YInS3 in Ama2, No. 40 was studied in r2SCAN + spin-orbit coupling, where its spin splitting of the valence band equals 0.00 meV and its conduction-band spin splitting equals 3 meV.
SrAgSeBr in R-3m, No. 166 was studied in r2SCAN + spin-orbit coupling, where its spin splitting of the valence band equals 0.00 meV, its valence-band spin-splitting coefficient α equals 0.00 eV Å, its conduction-band spin splitting equals 0.00 meV and its conduction band spin splitting parameter αc equals 0.00 eV Å.
RbLi2Be2H7 in Pnma, No. 62 was studied in r2SCAN + spin-orbit coupling, where its spin splitting of the valence band equals 0.00 meV, its valence-band spin-splitting coefficient α equals 0.00 eV Å, its conduction-band spin splitting equals 0.00 meV and its conduction band spin splitting parameter αc equals 0.00 eV Å.
Within r2SCAN + spin-orbit coupling, Cs3YSc2Te6 in C2/m is found to have a spin splitting of the valence band of 0.00 meV, a valence-band spin-splitting coefficient α of 0.00 eV Å, a conduction-band spin splitting of 0.00 meV and a conduction band spin splitting parameter αc of 0.00 eV Å.
LiBaPO4 in P31c, No. 159 was studied in r2SCAN + spin-orbit coupling, where its spin splitting of the valence band equals 0.00 meV and its conduction-band spin splitting equals 0.00 meV.
C27H34N6RuSi3 in R3 was studied in r2SCAN + spin-orbit coupling, where its spin splitting of the valence band equals 46 meV and its conduction-band spin splitting equals 1 meV.
Within r2SCAN + spin-orbit coupling, C13H11N3O3S in C2, No. 5 is found to have a spin splitting of the valence band of 0.00 meV and a conduction-band spin splitting of 0.00 meV.
Within r2SCAN + spin-orbit coupling, Cs2LiIn3F12 in R-3m is found to have a spin splitting of the valence band of 0.00 meV, a valence-band spin-splitting coefficient α of 0.00 eV Å, a conduction-band spin splitting of 0.00 meV and a conduction band spin splitting parameter αc of 0.00 eV Å.
Within r2SCAN + spin-orbit coupling, NaYI4 in P2/m is found to have a spin splitting of the valence band of 0.00 meV, a valence-band spin-splitting coefficient α of 0.00 eV Å, a conduction-band spin splitting of 0.00 meV and a conduction band spin splitting parameter αc of 0.00 eV Å.
ordered Hf0.5Zr0.5PtSn in Pm, No. 6 was studied in r2SCAN + spin-orbit coupling, where its spin splitting of the valence band equals 11 meV, its conduction-band spin splitting equals 8 meV and its conduction band spin splitting parameter αc equals 0.15 eV Å.
Within r2SCAN + spin-orbit coupling, ordered KSn0.5Ge0.5Br3 in R3, No. 146 is found to have a spin splitting of the valence band of 0.00 meV, a valence-band spin-splitting coefficient α of 0.23 eV Å, a conduction-band spin-orbit splitting ΔSO of 0.29 eV, a conduction-band spin splitting of 0.00 meV and a conduction band spin splitting parameter αc of 0.09 eV Å.
RbBi3O4I2 in Amm2, No. 38 was studied in r2SCAN + spin-orbit coupling, where its spin splitting of the valence band equals 3 meV, its valence-band spin-splitting coefficient α equals 0.09 eV Å, its conduction-band spin splitting equals 310 meV and its conduction band spin splitting parameter αc equals 1.7 eV Å.
Cs2Rb2HgP2 in R-3m, No. 166 was studied in r2SCAN + spin-orbit coupling, where its spin splitting of the valence band equals 0.00 meV, its valence-band spin-splitting coefficient α equals 0.00 eV Å, its conduction-band spin splitting equals 0.00 meV and its conduction band spin splitting parameter αc equals 0.00 eV Å.
ordered Sr2MgW0.6Mo0.4O6 in I4/m, No. 87 was studied in r2SCAN + spin-orbit coupling, where its spin splitting of the valence band equals 0.00 meV, its valence-band spin-splitting coefficient α equals 0.00 eV Å, its conduction-band spin splitting equals 0.00 meV and its conduction band spin splitting parameter αc equals 0.00 eV Å.
Within r2SCAN + spin-orbit coupling, AgInGeS4 in I-4, No. 82 is found to have a spin splitting of the valence band of 0.00 meV and a conduction-band spin splitting of 0.00 meV.
K2SnAsH in P21/m, No. 11 was studied in r2SCAN + spin-orbit coupling, where its spin splitting of the valence band equals 0.00 meV, its valence-band spin-splitting coefficient α equals 0.00 eV Å, its conduction-band spin splitting equals 0.00 meV and its conduction band spin splitting parameter αc equals 0.00 eV Å.
Within r2SCAN + spin-orbit coupling, ZrSnTe3 in Pnma, No. 62 is found to have a spin splitting of the valence band of 0.00 meV, a valence-band spin-splitting coefficient α of 0.00 eV Å, a conduction-band spin splitting of 0.00 meV and a conduction band spin splitting parameter αc of 0.00 eV Å.
SrCa4Cu2N4 in P4/ncc, No. 130 was studied in r2SCAN + spin-orbit coupling, where its spin splitting of the valence band equals 0.00 meV, its valence-band spin-splitting coefficient α equals 0.00 eV Å, its conduction-band spin splitting equals 0.00 meV and its conduction band spin splitting parameter αc equals 0.00 eV Å.
Within r2SCAN + spin-orbit coupling, SnO2 in I4/m, No. 87 is found to have a spin splitting of the valence band of 0.00 meV, a valence-band spin-splitting coefficient α of 0.00 eV Å, a conduction-band spin splitting of 0.00 meV and a conduction band spin splitting parameter αc of 0.00 eV Å.
Ba4Nb2WO12 in R3m, No. 160 was studied in r2SCAN + spin-orbit coupling, where its spin splitting of the valence band equals 0.00 meV and its conduction-band spin splitting equals 0.00 meV.
Sr3Mg2P4 in C2/m, No. 12 was studied in r2SCAN + spin-orbit coupling, where its spin splitting of the valence band equals 0.00 meV, its valence-band spin-splitting coefficient α equals 0.00 eV Å, its conduction-band spin splitting equals 0.00 meV and its conduction band spin splitting parameter αc equals 0.00 eV Å.
BaGeSe2 in Pmc21, No. 26 was studied in r2SCAN + spin-orbit coupling, where its spin splitting of the valence band equals 47 meV, its conduction-band spin splitting equals 12 meV and its conduction band spin splitting parameter αc equals 0.21 eV Å.
HgTlAt in P4/nmm, No. 129 was studied in r2SCAN + spin-orbit coupling, where its spin splitting of the valence band equals 0.00 meV, its valence-band spin-splitting coefficient α equals 0.00 eV Å, its conduction-band spin splitting equals 0.00 meV and its conduction band spin splitting parameter αc equals 0.00 eV Å.
Within r2SCAN + spin-orbit coupling, AcI3 in P63/m, No. 176 is found to have a spin splitting of the valence band of 0.00 meV, a valence-band spin-splitting coefficient α of 0.00 eV Å, a conduction-band spin splitting of 0.00 meV and a conduction band spin splitting parameter αc of 0.00 eV Å.